1. VTiSi4 (F222): vdW-DF2 electronic density of states near the Fermi level (within about 0.2 eV) 0.340 states/eV per atom
2. TaZrC2 (Pmmn): HSE06 electronic density of states near the Fermi level (within about 0.2 eV) 0.221 states/eV per atom
3. Pd3Cu2In2 (R-3m): r2SCAN+SOC electronic density of states near the Fermi level (within about 0.2 eV) 0.341 states/eV per atom
4. NbRh2 (Cmcm): HSE06 electronic density of states near the Fermi level (within about 0.2 eV) 0.485 states/eV per atom
5. TaW2S6 (Cm): rev-vdW-DF2 electronic density of states near the Fermi level (within about 0.2 eV) 0.325 states/eV per atom
6. Nb7Cr (Cmmm): r²SCAN electronic density of states near the Fermi level (within about 0.2 eV) 1.307 states/eV per atom
7. MgPtNiZn (I-4m2): r²SCAN electronic density of states near the Fermi level (within about 0.2 eV) 0.281 states/eV per atom, average v_F 8.416 10⁵ m/s, free-carrier plasma energy averaged over all directions 6.448 eV, Drude ħω_p (ab-plane component) 5.631 eV, intraband plasma frequency ω_p (E ∥ c) 7.829 eV, ⟨ρλ⟩ (orientational average) 10.82 10⁻¹⁶ Ω m²
8. HfZr3P2 (I4mm): TM electronic density of states near the Fermi level (within about 0.2 eV) 0.572 states/eV per atom